Simulation summary

Calculations on SrPtSn [P-62m] with r²SCAN yield an energy above hull of 52 meV/atom, a cohesive energy of 4.46 eV/atom, a states at Fermi level of 0.41 per eV per atom, an unenhanced Sommerfeld coefficient of 2.94 mJ/(mol K²), a density of 9.21 g/cm³ and a formation energy with spin-orbit coupling of -0.852 eV/atom. Calculations on Ag2MgO2 [P41212] with PET-MAD, harmonic, on a structure that the potential relaxed and DFT didn't yield a ratio of the lowest phonon gap's upper edge to its lower (1 if there is no gap) by a learned potential of 1.13, a zero-point energy by a learned potential of 51.1 meV per atom and a vibrational entropy at 298 K by a learned potential of 135.0 J/(mol K). Calculations on Au3 Ca2 Ga4 Mg1 [No. 115] with r²SCAN yield an energy above hull of 66 meV/atom, a cohesive energy of 3.32 eV/atom, a states at Fermi level of 0.45 per eV per atom, an unenhanced Sommerfeld coefficient of 10.7 mJ/(mol K²), a density of 7.94 g/cm³ and a formation energy with spin-orbit coupling of -0.589 eV/atom. Calculations on InRuAs [P-62m] with PBEsol+DMFT yield an electronic heat capacity coefficient γ of 5.613 mJ/(mol K²). Calculations on Mg2 O3 Sr1 [No. 71] with r²SCAN yield an isochoric heat capacity (50 K) of 13.8 J/(mol K), an isochoric heat capacity (100 K) of 42.6 J/(mol K), an isochoric heat capacity (200 K) of 91.8 J/(mol K), an isochoric heat capacity (298 K) of 117.0 J/(mol K), an isochoric heat capacity (600 K) of 139.8 J/(mol K) and an isochoric heat capacity (1000 K) of 145.8 J/(mol K). With r²SCAN, we obtain for Hf2 Mg2 Zr1 [No. 139] an energy above hull of 49 meV/atom, a cohesive energy of 4.33 eV/atom, a states at Fermi level of 0.66 per eV per atom, an unenhanced Sommerfeld coefficient of 7.75 mJ/(mol K²), a density of 7.39 g/cm³ and a formation energy with spin-orbit coupling of 0.036 eV/atom. As measured, TaSe2 (α) has a density of 8.6 g/cm³. Calculations on 4Hb-tantalum diselenide (TaSe2) with r2SCAN+rVV10 yield an energy above hull of 9 meV/atom, a cohesive energy of 5.51 eV/atom, a states at Fermi level of 0.44 per eV per atom, an unenhanced Sommerfeld coefficient of 3.15 mJ/(mol K²), a density of 8.51 g/cm³ and a formation energy with spin-orbit coupling of -0.927 eV/atom. With r²SCAN, we obtain for Ca1 Mg5 Sn2 [No. 71] an energy above hull of 84 meV/atom, a cohesive energy of 2.40 eV/atom, a states at Fermi level of 0.33 per eV per atom, an unenhanced Sommerfeld coefficient of 6.32 mJ/(mol K²), a density of 3.23 g/cm³ and a formation energy with spin-orbit coupling of -0.258 eV/atom. Calculations on Pt1 Ta1 Te5 [No. 63] with r2SCAN+rVV10 yield an energy above hull of 0.0 meV/atom, a cohesive energy of 4.24 eV/atom, a states at Fermi level of 0.20 per eV per atom, an unenhanced Sommerfeld coefficient of 3.29 mJ/(mol K²), a density of 8.52 g/cm³ and a formation energy with spin-orbit coupling of -0.376 eV/atom. With r²SCAN, we obtain for Sc2Te [I4/mmm] an energy above hull of 41 meV/atom, a cohesive energy of 4.32 eV/atom, a states at Fermi level of 0.54 per eV per atom, an unenhanced Sommerfeld coefficient of 3.84 mJ/(mol K²), a density of 5.29 g/cm³ and a formation energy with spin-orbit coupling of -0.875 eV/atom. Calculations on amorphous As36Ge24Te40 with r2SCAN+rVV10 (remark: a learned potential made the glass) yield a vibrational entropy at 300 K of 5.15 k_B per atom and a zero-point energy of 24.2 meV/atom. With r²SCAN, we obtain for Sr2AuSn3 [Fmmm] an energy above hull of 31 meV/atom, a cohesive energy of 3.48 eV/atom, a states at Fermi level of 0.24 per eV per atom, an unenhanced Sommerfeld coefficient of 3.30 mJ/(mol K²), a density of 6.56 g/cm³ and a formation energy with spin-orbit coupling of -0.686 eV/atom. With r2SCAN+rVV10, we obtain for Ba2Pt4AgBi3 [P-4m2] an energy above hull of 51 meV/atom, a cohesive energy of 4.57 eV/atom, a states at Fermi level of 0.45 per eV per atom, an unenhanced Sommerfeld coefficient of 10.6 mJ/(mol K²), a density of 11.86 g/cm³ and a formation energy with spin-orbit coupling of -0.516 eV/atom. With r²SCAN, we obtain for Au1 Pt4 Sn3 Sr2 [No. 115] an energy above hull of 46 meV/atom, a cohesive energy of 4.72 eV/atom, a states at Fermi level of 0.45 per eV per atom, an unenhanced Sommerfeld coefficient of 10.5 mJ/(mol K²), a density of 11 g/cm³ and a formation energy with spin-orbit coupling of -0.735 eV/atom. With r2SCAN+rVV10, we obtain for glassy Hf₀.₆Al₀.₁₉Zr₀.₁₆Ti₀.₀₅O₁.₉₀₅ (remark: a learned potential made the glass) a vibrational entropy at 300 K of 2.26 k_B per atom and a zero-point energy of 71.9 meV/atom. With r²SCAN, we obtain for As1 Ga5 P4 [No. 44] a lowest optical phonon at the zone centre (negative if imaginary) of 73.22 cm⁻¹, a mean linear thermal expansion coefficient at 300 K of 5.048 10⁻⁶/K, a mean Grüneisen parameter at 300 K of 0.727, a heat capacity at constant pressure at 300 K of 220.8 J/(mol K) and an entropy at 298.15 K of 270.4 J/(mol K). Calculations on amorphous Al68La32 oxide with r2SCAN+rVV10 (remark: a learned potential made the glass) yield a vibrational entropy at 300 K of 2.15 k_B per atom and a zero-point energy of 77.7 meV/atom. With PBEsol+DMFT, we obtain for the (0001) surface plane of Co3 V1 [No. 166] (8.0 Å slab) an electronic heat capacity coefficient γ of 25.808 mJ/(mol K²). Calculations on B2 Co3 Er1 [No. 191] with r²SCAN yield an energy above hull of 13 meV/atom, a states at Fermi level of 0.34 per eV per atom, an unenhanced Sommerfeld coefficient of 4.80 mJ/(mol K²), a density of 9.59 g/cm³ and a net moment without 4f moments of 0.27 μB per formula unit. With r²SCAN, we obtain for melt-quenched amorphous B₆Co₁₉Fe₆₁Zr₁₄ (remark: a learned potential made the glass) a vibrational entropy at 300 K of 3.61 k_B per atom and a zero-point energy of 37.7 meV/atom. With PBEsol+DMFT, we obtain for Al3 Co1 Nb2 [No. 65] an electronic heat capacity coefficient γ of 17.460 mJ/(mol K²). Calculations on FeCo2PtN [P4/mmm] with r²SCAN yield an energy above hull of 26 meV/atom, a cohesive energy of 5.06 eV/atom, a states at Fermi level of 0.54 per eV per atom, an unenhanced Sommerfeld coefficient of 6.35 mJ/(mol K²), a density of 11.51 g/cm³ and a formation energy with spin-orbit coupling of -0.135 eV/atom. Calculations on melt-quenched amorphous Ni₂₆Ti₄₇Zr₂₇ with r²SCAN (remark: a learned potential made the glass) yield a states at Fermi level of 1.1 per eV per atom and a bare Sommerfeld coefficient of 3.0 ×10⁻⁴ k_B/K per atom. With r²SCAN, we obtain for Au4 Ca1 Sn12 [No. 204] an energy above hull of 41 meV/atom, a cohesive energy of 3.38 eV/atom, a states at Fermi level of 0.38 per eV per atom, an unenhanced Sommerfeld coefficient of 15.0 mJ/(mol K²), a density of 8.39 g/cm³ and a formation energy with spin-orbit coupling of -0.166 eV/atom. With PBEsol+DMFT, we obtain for Ir1 Mo2 Rh1 [No. 47] an electronic heat capacity coefficient γ of 5.208 mJ/(mol K²). With r²SCAN, we obtain for Au5Sn with Fe on 4 of 20 Au sites and Bi on 1 of 4 Sn sites (remark: it fails the test of stability) a volume change on forming from the elements of -3.14 %, a heat of formation of 0.0751 eV/atom and an energy above competing phases of 0.1233 eV/atom. Calculations on ScMgAuZn [F-43m] with r²SCAN yield an energy above hull of 0.0 meV/atom, a cohesive energy of 3.23 eV/atom, a states at Fermi level of 0.52 per eV per atom, an unenhanced Sommerfeld coefficient of 4.88 mJ/(mol K²), a density of 7.70 g/cm³ and a formation energy with spin-orbit coupling of -0.587 eV/atom. Calculations on H2 Sn3 Ti7 [No. 65] with PBEsol+DMFT at 600 K with a fixed double counting yield a magnetic ions' share of the states at the poorer edge of the gap by DMFT, taken as 0 if there is no gap or a wide band sets it of 0.00 % and an electronic heat capacity coefficient by DMFT of 33.5 mJ/(mol K²). Calculations on Co3 Fe1 S4 Se4 [No. 12] with PBEsol+DMFT yield an electronic heat capacity coefficient γ of 45.02 mJ/(mol K²). With r2SCAN+rVV10, harmonic, at constant volume, we obtain for Bi1 Li1 S2 [No. 164] a harmonic heat capacity at 298 K by r2SCAN of 94.0 J/(mol K). Calculations on Al2 Ni1 Y1 [No. 63] with r²SCAN yield an isochoric heat capacity (50 K) of 17.2 J/(mol K), an isochoric heat capacity (100 K) of 50.0 J/(mol K), an isochoric heat capacity (200 K) of 80.8 J/(mol K), an isochoric heat capacity (298 K) of 90.4 J/(mol K), an isochoric heat capacity (600 K) of 97.2 J/(mol K) and an isochoric heat capacity (1000 K) of 98.8 J/(mol K). Calculations on Ga1 Ir1 Ru1 Ti1 [No. 216] with PET-OMAD-S (machine-learned potential) yield a lowest optical phonon at the zone centre (negative if imaginary) of 192.4 cm⁻¹, a mean linear thermal expansion coefficient at 300 K of 7.853 10⁻⁶/K, a mean Grüneisen parameter at 300 K of 1.918, a heat capacity at constant pressure at 300 K of 93.68 J/(mol K) and an entropy at 298.15 K of 116.60 J/(mol K).